Computed values

r2SCAN meta-GGA run on V2CrB6 [P6/mmm] finished: unit-cell volume = 69.84 Å³, number of formula units Z = 1
r2SCAN meta-GGA run on Pr3GeO5(PO4) [P21/c] finished: unit-cell volume = 780.6 Å³, number of formula units Z = 4
DFT (PBE) run on Ba2AlTaO6 [P4/mmm] finished: unit-cell volume = 132.8 Å³, number of atoms in the cell = 10, volume per atom = 13.28 Å³
MS2 run on ScCu4In [F-43m] finished: unit-cell volume (24 atoms) = 338.7 Å³
revPBE run on rutile tin dioxide [P4₂/mnm] finished: unit-cell volume = 76.25 Å³, number of formula units Z = 2, volume per atom = 12.71 Å³
PET-OMat-S (machine-learned potential) run on rocksalt yttrium nitride [Fm3̄m] finished: unit-cell volume (8 atoms) = 117.9 Å³, volume per atom = 14.74 Å³
HSE06 hybrid DFT run on CuScTe2 [I-42d] finished: unit-cell volume = 493.3 Å³, number of formula units Z = 4
r2SCAN+rVV10 run on tetragonal KSr₂Nb₃Ru₈Sn₅ [P4/mmm] finished: unit-cell volume (19 atoms) = 413.1 Å³
r2SCAN meta-GGA run on trigonal LaHfSbO₆ [P312] finished: unit-cell volume = 129.9 Å³, number of formula units Z = 1, volume per atom = 14.43 Å³
PET-OMat-S (machine-learned potential) run on trigonal Ta₂NbCo₉ intermetallic [P3̄m1] finished: unit-cell volume (Z = 1) = 144.5 Å³, volume per atom = 12.04 Å³
SevenNet-l3i5 (machine-learned potential) run on tetragonal ScTaO₄ (scandium tantalate) [P4̄m2] finished: unit-cell volume (6 atoms) = 64.62 Å³
SevenNet-l3i5 (machine-learned potential) run on Pt2Si3 [P-3m1] finished: unit-cell volume (5 atoms) = 79.74 Å³
DFT-LDA run on Heusler TiPd₂Al finished: unit-cell volume = 229.5 Å³, number of atoms in the cell = 16, volume per atom = 14.34 Å³
TM run on orthorhombic Pd₄Ge (palladium germanide) [Cmmm] finished: unit-cell volume = 155.8 Å³, number of atoms in the cell = 10
PET-MAD-S 1.6 (machine-learned potential) run on orthorhombic Ta₅Pd intermetallic [Cmmm] finished: unit-cell volume = 209.6 Å³, number of atoms in the cell = 12, volume per atom = 17.47 Å³
PBE+D3(BJ) run on Bi2In2Se3Te3 [Cm] finished: unit-cell volume = 601.9 Å³, number of atoms in the cell = 20
DFT (PBEsol) run on Nb2Ir3 [Immm] finished: unit-cell volume = 153.3 Å³, number of formula units Z = 2
r2SCAN+rVV10 run on rhombohedral HgMnCl₄ (mercury manganese chloride) [R3̄m] finished: unit-cell volume (hexagonal axes, Z = 3) = 432.2 Å³
HSE06 hybrid DFT run on hexagonal MnS (manganese sulfide) [P6₃mc] finished: unit-cell volume (Z = 2) = 88.92 Å³
MACE-MPA-0 (machine-learned potential) run on trigonal HfZrTaO₆ (hafnium zirconium tantalum oxide) [P3m1] finished: unit-cell volume (9 atoms) = 98.05 Å³
r2SCAN meta-GGA run on tetragonal Gd₃Co₄Zn₂Si₆ (gadolinium cobalt zinc silicide) [I4/mmm] finished: unit-cell volume = 467.1 Å³, number of atoms in the cell = 30, volume per atom = 15.57 Å³
PET-MAD-S 1.6+D3(BJ) (machine-learned potential) run on cubic cesium tin chloride [Pm3̄m] finished: unit-cell volume (5 atoms) = 169.7 Å³
DFT (PBEsol) run on tetragonal AgCu₂Cl₄ (silver copper chloride) [I4̄] finished: unit-cell volume (Z = 2) = 317.2 Å³, volume per atom = 22.65 Å³
DFT (PBE) run on hexagonal ErRhIn intermetallic [P6̄2m] finished: unit-cell volume = 189.6 Å³, number of formula units Z = 3
LAK run on pyrophanite (manganese titanate) [R3̄] finished: unit-cell volume (hexagonal axes) = 332.3 Å³, number of atoms in the cell = 30, volume per atom = 11.08 Å³
r2SCAN meta-GGA run on tetragonal YNiRuP₂ (yttrium nickel ruthenium phosphide) [I4̄m2] finished: unit-cell volume (Z = 2) = 147.5 Å³
r2SCAN meta-GGA run on tetragonal ZnAlInSe₄ (zinc aluminum indium selenide) [I4̄] finished: unit-cell volume = 359.7 Å³, number of formula units Z = 2, volume per atom = 25.69 Å³
SevenNet-0 (machine-learned potential) run on cubic RuCoGaGe (ruthenium cobalt gallium germanide) [F4̄3m] finished: unit-cell volume = 209.3 Å³, number of atoms in the cell = 16, volume per atom = 13.08 Å³
SevenNet-0 (machine-learned potential) run on LaNiGa5 [P4/mmm] finished: unit-cell volume (7 atoms) = 133.1 Å³
r2SCAN meta-GGA run on tetragonal Na₂AlGaSe₄ (sodium aluminum gallium selenide) [I4̄] finished: unit-cell volume = 420.2 Å³, number of formula units Z = 2, volume per atom = 26.26 Å³
SCAN+rVV10 run on TiSnPtS6 [P-31c] finished: unit-cell volume (Z = 2) = 378.4 Å³
optB88-vdW run on orthorhombic LaNi₂Pt₃ intermetallic [Cmmm] finished: unit-cell volume = 207.3 Å³, number of atoms in the cell = 12